Task: estimate the r2SCAN meta-GGA result for Ti3SbN (Cmcm, #63).
Answer: plasma energy 2.46 eV, rms Fermi velocity ⟨v_F²⟩^(1/2) 2.01 ×10⁵ m/s, product of resistivity and mean free path 18.3 ×10⁻¹⁶ Ω m², smallest intraband plasma frequency 1.74 eV, ħω_p (max) 2.82 eV and product of resistivity and electron mean free path along the most favourable axis 14.6 ×10⁻¹⁶ Ω m²

Q: What does r2SCAN meta-GGA give for Au2Zn2Al (Cmc2_1, #36)?
A: The plasma energy is 5.77 eV, the rms Fermi velocity ⟨v_F²⟩^(1/2) is 10.1 ×10⁵ m/s, the product of resistivity and mean free path is 16.3 ×10⁻¹⁶ Ω m², the smallest intraband plasma frequency is 4.12 eV, the ħω_p (max) is 7.55 eV and the product of resistivity and electron mean free path along the most favourable axis is 10.1 ×10⁻¹⁶ Ω m².